GdBiS3 [R3c] was studied in r2SCAN+rVV10, where its volume of the unit cell (hexagonal axes) equals 797.4 Å³ and its number of atoms in the cell equals 30.

NaZnBr₃ [R-3, rhombohedral] was studied in r2SCAN meta-GGA, where its cell volume V (hexagonal axes) equals 791.1 Å³ and its number of formula units Z equals 6.

Within DFT (PBEsol), Föppl-structure LiO is found to have a volume of the unit cell (8 atoms) of 65.36 Å³.

Within DFT-LDA, WS2 [Pnma] is found to have a unit cell volume of 211.3 Å³, a number of atoms in the cell of 12 and a volume per atom of 17.61 Å³.

BeSiB₂P₄ [I-4, tetragonal] was studied in r2SCAN meta-GGA, where its conventional cell volume equals 224.2 Å³ and its number of atoms in the cell equals 16.

Within MACE-MPA-0 (machine-learned potential), Na2IrO3 [C2/m] is found to have a cell volume of 284.3 Å³ and a number of atoms in the cell of 24.

Within DFT (PBEsol), TaPt₃ [Fmmm, orthorhombic] is found to have a volume of the unit cell (Z = 4) of 245.9 Å³.

Within MACE-MPA-0 (machine-learned potential), In2AlGaN2As2 [Fmm2] (remark: doubtful: it relaxed to a cell whose proportions differ from the given one's by over 8%) is found to have a unit cell volume of 595.0 Å³ and a number of atoms in the cell of 32.

Within DFT (PBEsol), U₂CrN₃ [Immm, orthorhombic] is found to have a cell volume (12 atoms) of 144.8 Å³ and a volume per atom of 12.06 Å³.

Within DFT (PBEsol), CsAcS2 [P63/mmc] is found to have a unit-cell volume (Z = 2) of 269.6 Å³.

K₂AuP [Cmcm, orthorhombic] was studied in r2SCAN+rVV10, where its unit cell volume (16 atoms) equals 435.7 Å³ and its volume per atom equals 27.23 Å³.

Within DFT (PBEsol), PdCo₂NiSi₈ [C2/m, monoclinic] is found to have a unit-cell volume (24 atoms) of 319.7 Å³.

Au₆CuIn₂ [P4₂/mnm, tetragonal] was studied in r2SCAN meta-GGA, where its unit-cell volume (18 atoms) equals 317.6 Å³.

Within r2SCAN meta-GGA, Tl₂MgSnS₄ [I-42m, tetragonal] is found to have a cell volume V (Z = 2) of 410.9 Å³.

ZrAl2 [P6/mmm] was studied in AM05, where its volume of the conventional unit cell (3 atoms) equals 52.99 Å³.

Within DFT-LDA, TiNbGe₂As₂ [P4mm, tetragonal] is found to have a unit cell volume of 96.18 Å³ and a number of formula units Z of 1.

Within HISS, Tc₂As₃P₅ [P1, triclinic] is found to have a unit cell volume of 167.1 Å³ and a number of atoms in the cell of 10.

CrNb₈Mo₇O₃₂ [Fmmm, orthorhombic] was studied in r2SCAN+U, where its unit cell volume (192 atoms) equals 2269 Å³ and its volume per atom equals 11.82 Å³.

Within r2SCAN meta-GGA, MgAs2O4 [P42/mbc] is found to have a unit cell volume of 392.0 Å³ and a number of formula units Z of 4.

Within DFT (PBEsol), ScZr₂Pt₂ [I4/mmm, tetragonal] is found to have a cell volume V (10 atoms) of 184.9 Å³.

Within r2SCAN meta-GGA, Mg2NF [I41/amd] is found to have a unit cell volume of 173.9 Å³ and a number of formula units Z of 4.

TiNbRu₂ [Fm-3m, cubic] was studied in r2SCAN meta-GGA, where its volume of the unit cell equals 242.4 Å³ and its number of atoms in the cell equals 16.

LuPaIr2 [Pmmn] was studied in r2SCAN meta-GGA, where its cell volume V (8 atoms) equals 165.8 Å³.

ZrPt6Si4 [P-6m2] was studied in PET-OMat-S (machine-learned potential), where its unit cell volume (11 atoms) equals 171.3 Å³.